Computed values

* AgSn2As3 in Cc: r²SCAN+rVV10, with independent particles extinction coefficient κ of the film at a wavelength of 193 nm 2.19, film refractive index at 193 nm 1.24, thickness for OD 3 at 193 nm 51 nm
* NiPd2Zn in P4/mmm: r2SCAN meta-GGA largest atomic magnetic moment 0.84 μB, saturation magnetisation μ_0M_s 0.00 T, magnitude of the spin polarization at the Fermi level 0.00 %, magnetic energy difference ΔE = E_other − E_FM (lowest-energy other order) -24 meV per magnetic atom
* MnFe7 in I4/mmm, (213) surface: r2SCAN meta-GGA surface energy γ 2.43 J/m^2
* HfZrTiNi2Pd2As4 in Pm: r2SCAN meta-GGA principal EFG component V_zz at the Hf site -7.30 ×10²¹ V/m², η of the EFG at Hf 0.55, magnitude of the Hf quadrupole coupling constant 595 MHz, highest Hf NQR frequency 123 MHz, principal EFG component V_zz at the Zr site 5.34 ×10²¹ V/m², η of the EFG at Zr 0.62
* Li2TlBi3S6 in C2/m: r2SCAN meta-GGA distance to the convex hull 25 meV per atom, cohesive energy per atom 3.19 eV/atom, crystallographic density D_x 5.91 g/cm3, ΔE_f with SOC -0.613 eV/atom
* cooperite (PtS): r2SCAN meta-GGA r2SCAN-BTE phonon thermal conductivity at 300 K, maximised over all directions 75.92 W m-1 K-1
* amorphous Al36Na31Si17Zr16 oxide: r²SCAN with HSE06's shift (remark: a learned potential made the glass) calculated optical band gap (Tauc) 5.871 eV, n(633 nm) 1.647
* CaY3Au4 in R-3m: r2SCAN meta-GGA calculated E_gap with SO coupling 0.00 eV
* La2MgZnS5 in Cmc2_1: r2SCAN meta-GGA electron DOS mass m_de 0.79 mₑ, effective DOS N_c (T = 300 K) 1.8e+19 cm^-3, energy separation to the next conduction band 0.55 eV, hole effective mass m_h* 0.97 mₑ, hole density-of-states effective mass 1.0 mₑ, valence-band effective DOS at 300 K 2.5e+19 cm^-3
* LaPd5 in P6/mmm: r2SCAN meta-GGA average La Bader charge 1.71 e, average Pd Bader charge -0.34 e
* CaScZn4 in F-43m, at the lattice parameters of CaYZn4: N12 density of states within about 0.2 eV of the Fermi energy 0.547 states/eV per atom
* Mg3V2O8 in Cmce: r2SCAN meta-GGA temperature coefficient of the band gap at 300 K -0.80 meV/K, zero-point renormalisation (ZPR) of E_g -843 meV, band gap renormalization at 300 K -954 meV, E_g(300 K) − E_g(0 K) -111 meV, mean optical dielectric constant 3.60